First-principles data

ThCu₂Zn₉ [I4₁/amd]
functional: DFT (r2SCAN)
unit cell volume: 720.0 Å³
number of formula units Z: 4

CdHg₂ZnTe₄ [R3m]
functional: DFT (r2SCAN)
cell volume V (hexagonal axes): 808.5 Å³
number of atoms in the cell: 24
volume per atom: 33.69 Å³

Nb₄Ge₃ [I4̄3d]
functional: DFT-PBEsol
conventional cell volume (28 atoms): 469.0 Å³
volume per atom: 16.75 Å³

RhPS [P213]
functional: DFT (r2SCAN)
unit cell volume: 181.8 Å³
number of atoms in the cell: 12
volume per atom: 15.15 Å³

rutile WO2 [P42/mnm]
functional: WC
unit cell volume: 66.27 Å³
number of atoms in the cell: 6

MgCd2ZnTe4 [I-4]
functional: PET-OMat-S (machine-learned potential)
unit cell volume (16 atoms): 545.1 Å³
volume per atom: 34.07 Å³

Ba4ZnCdAs4 [Cm]
functional: vdW-DF2
remark: doubtful: this method may have relaxed the cell to another structure than the given one
unit-cell volume: 712.6 Å³
number of atoms in the cell: 20

BaFe₂Ga₅ [C2/m]
functional: hybrid DFT (HSE06)
remark: doubtful
volume of the unit cell: 319.1 Å³
number of formula units Z: 2

rock-salt MgS [Fm-3m]
functional: DFT (r2SCAN)
unit cell volume (Z = 4): 140.1 Å³

Hf6NO [P3]
functional: DFT-PBEsol
unit cell volume (24 atoms): 404.5 Å³

full-Heusler Co₂TiSn
functional: r2SCAN+D4
unit-cell volume (16 atoms): 220.3 Å³

HgTe [P42/mnm]
functional: MACE-MPA-0+D3(BJ) (machine-learned potential)
volume of the unit cell: 300.0 Å³
number of formula units Z: 4